First-principles data

Calculations on P on Ga's site in β-Ga2O3 [C2/m] (site 4i at 0.09 0 0.29, in the growth that favours it most) with r2SCAN with HSE06 band edges (remark: further charges may be stable) yield a formation energy ΔEf with the Fermi level at the center of the bandgap of -1.57 eV.
Calculations on Pt vacancy in MgPt3O6 [Cmmm] (site 2b at 0.5 0 0, in equilibrium with the phases into which the crystal would decompose) with r2SCAN with HSE06 band edges (remark: further charges may be stable) yield a formation energy ΔEf with the Fermi level at the center of the bandgap of 1.37 eV.
Calculations on Li in an interstitial position (Li_i) in 4H-SiC (in the growth that favours it most) with r2SCAN with HSE06 band edges yield a formation energy ΔEf with the Fermi level at the center of the bandgap of 1.43 eV.
With r2SCAN+rVV10 with HSE06 band edges, we obtain for Nd on Pd's site in Pd(IO3)2 [Pbca] (in equilibrium with the phases into which the crystal would decompose) (remark: further charges may be stable) a formation energy ΔEf with the Fermi level at the center of the bandgap of 1.75 eV.
Calculations on a Se self-interstitial (Se_i) in Ta2Pt3Se8 [Pbam] (in the growth that favours it most) with r2SCAN with HSE06 band edges (remark: further charges may be stable) yield a formation energy ΔEf with the Fermi level at the center of the bandgap of 1.61 eV.
With r2SCAN+rVV10 with HSE06 band edges, we obtain for Se-site F (F_Se) in MgCd2Se2S [Cmc21] (in the growth that favours it most) (remark: further charges may be stable) a formation energy ΔEf with the Fermi level at the center of the bandgap of 1.40 eV.
With r2SCAN+rVV10 with HSE06 band edges, we obtain for a Te-on-Bi antisite defect (Te_Bi) in BiSb3Te6 [Cm] (in the growth that favours it most) a formation energy ΔEf with the Fermi level at the center of the bandgap of 0.62 eV.
Calculations on a Si self-interstitial (Si_i) in δ′-SrSiO3 (in the growth that favours it most) with r2SCAN with HSE06 band edges yield a formation energy ΔEf with the Fermi level at the center of the bandgap of 3.08 eV.
With r2SCAN+rVV10 with HSE06 band edges, we obtain for the In vacancy (V_In) in CdIn4As4Se [R3m] (site 3a at 0 0 0.6, in the growth that favours it most) (remark: further charges may be stable) a formation energy ΔEf with the Fermi level at the center of the bandgap of 2.51 eV.
With r2SCAN with HSE06 band edges, we obtain for Sr-site Li (Li_Sr) in Sr3CaHf4O12 [Pm] (site 1a at 0.48 0 0.51, in the growth that favours it most) a formation energy ΔEf with the Fermi level at the center of the bandgap of 0.14 eV.
With r2SCAN with HSE06 band edges, we obtain for F on Se's site in YBO2Se [Cmc21] (in the growth that favours it most) (remark: further charges may be stable) a formation energy ΔEf with the Fermi level at the center of the bandgap of 1.67 eV.
With r2SCAN with HSE06 band edges, we obtain for O-site F (F_O) in CaNb2O4 [Pbcm] (site 4d at 0.49 0.64 0.25, in the growth that favours it most) (remark: further charges may be stable) a formation energy ΔEf with the Fermi level at the center of the bandgap of 1.82 eV.